Calculated properties

## monoclinic Ba2Ni5Si4 (space group C2/m, #12)
DFT-r2SCAN results
unscreened intraband plasma energy: 3.03 eV
smallest eigenvalue of the unscreened plasma frequency tensor: 1.86 eV
lowest-energy plasmon: 12.28 eV
−Re(ε)/Im(ε) at a wavelength of 633 nm: 0.13
solar absorptivity of the opaque material: 48 %
luminous transmittance T_lum for a 10 nm thin film: 39 %

## tetragonal MgTi5Mn4 (space group P4/mmm, #123)
DFT-r2SCAN results
unscreened intraband plasma energy: 3.00 eV
smallest eigenvalue of the unscreened plasma frequency tensor: 1.99 eV
lowest-energy plasmon: 15.42 eV
solar absorptivity of the opaque material: 43 %
luminous transmittance T_lum for a 10 nm thin film: 19 %
hyperbolic window width: 0.00 eV